Computed values

We ran r2SCAN+SOC on a neutral magnesium self-interstitial in monoclinic SrMg8Zn4 (#12) (26-site supercell) and found that its N(E) within ~0.4 eV of EF is 0.332 states/eV per atom. We ran hybrid DFT (HSE06) on orthorhombic BaMgS2 (#59) and found that its calculated smallest direct gap is 3.23 eV and its calculated band gap in the presence of spin-orbit coupling is 3.23 eV. We ran DFT (r2SCAN) on La5RuSn2 (Pbam) and found that its L* is 75, its colour parameter a* is 1, its CIE 1976 b* coordinate is -2 and its colour coordinate C* (CIELAB) is 2. When amorphous Si50Mg40Ti10 oxynitride with 22% N is calculated with a learned potential, the density ρ is 2.808 g/cc, the atomic density (N) is 80.984 atoms/nm³ and the mean coordination number (CN) of cations is 4.429. When monoclinic Rb2La2TiS6 (#12) is calculated with r2SCAN+rVV10, the energy above the convex hull is 106 meV/atom, the atomisation energy per atom is 4.97 eV atom⁻¹ and the density ρ is 3.52 g/cc. When tetragonal ordered Hf0.75Zr0.25O2 (#121) is calculated with DFT (r2SCAN), the lattice vibrational free energy at 50 K is 67 meV/atom, the lattice vibrational free energy at 100 K is 65 meV/atom, the lattice vibrational free energy at 200 K is 55 meV/atom, the lattice vibrational free energy at 298 K is 38 meV/atom, the lattice vibrational free energy at 600 K is -51 meV/atom and the lattice vibrational free energy at 1000 K is -224 meV/atom. When hexagonal Ti2AlO (#194) (spin-orbit: if heavy) is calculated with isotropic Eliashberg theory in r2SCAN, the isotropic Eliashberg Tc is 1.3 K. When tetragonal TaVPd2 (#99) is calculated with DFT (PBEsol), the calculated VBM–CBM gap is 0.0 eV.